DFT results

- CsHICl in Pm: r²SCAN+rVV10 unit cell volume 155.4 Å³, number of atoms in the cell 4
- mercury phosphide (HgP4) in #92: PET-OMat-S (machine-learned potential) unit cell volume (Z = 4) 431.5 Å³
- ordered WSe1.5Te0.5 in #8: r²SCAN+D3(BJ) unit cell volume (12 atoms) 262.7 Å³
- LaSe2 (lanthanum diselenide) in #71: PBEsol unit cell volume (12 atoms) 339.5 Å³
- intermetallic Ti7Nb3 in #12: PBEsol unit cell volume 334.9 Å³, number of atoms in the cell 20, volume per atom 16.74 Å³
- Ruddlesden–Popper Ba3Sn2O7: HSE06 unit cell volume 368.4 Å³, number of formula units Z 2, volume per atom 15.35 Å³
- CdZn5S5Se in #156: PBE+D3 unit cell volume (Z = 1) 249.7 Å³
- intermetallic ScNi4Al in #65: HSE06 unit cell volume (12 atoms) 156.2 Å³, volume per atom 13.02 Å³
- gold ruthenium oxide (Au2RuO5) in #74: r²SCAN unit cell volume 462.1 Å³, number of atoms in the cell 32
- titanium rhenium nitride (TiRe4N3) in #194: r²SCAN unit cell volume 349.8 Å³, number of formula units Z 4
- zinc-blende CdS in F-43m: PBE unit cell volume (8 atoms) 208.8 Å³
- magnesium osmium germanide (MgOsGe2) in #136: r²SCAN unit cell volume (Z = 4) 284.6 Å³
- BiInO3 (bismuth indate) in #8: PBEsol unit cell volume 159.7 Å³, number of atoms in the cell 10
- intermetallic FePt6In in #123: r²SCAN unit cell volume (8 atoms) 123.4 Å³
- intermetallic Y4HfZrZn6 in #12: LDA unit cell volume 461.0 Å³, number of formula units Z 2
- zirconium tungsten niobium nitride (ZrWNb2N4) in #156: PBEsol unit cell volume (Z = 1) 84.78 Å³
- ordered In0.5Al0.5N in #26: r²SCAN+rVV10 unit cell volume 101.5 Å³, number of atoms in the cell 8, volume per atom 12.69 Å³
- yttrium indium nitride (YIn3N4) in #166: PBE unit cell volume (hexagonal axes) 646.5 Å³, number of atoms in the cell 48
- HfZrRh2 in Cmcm: r²SCAN unit cell volume 285.1 Å³, number of formula units Z 4, volume per atom 17.82 Å³
- InSbSeTe2 in #12: optB88-vdW unit cell volume 621.2 Å³, number of atoms in the cell 20, volume per atom 31.06 Å³
- CsBSe3 in P21/c: PBEsol unit cell volume (20 atoms) 561.6 Å³
- mercury selenide (Hg15Se2) in #164: r²SCAN+rVV10 unit cell volume (17 atoms) 458.8 Å³
- In5AsSb4 in #160: optB88-vdW unit cell volume (hexagonal axes) 1057 Å³, number of formula units Z 3
- Co3RuGa4 in Im-3m: PBEsol unit cell volume 192.0 Å³, number of formula units Z 2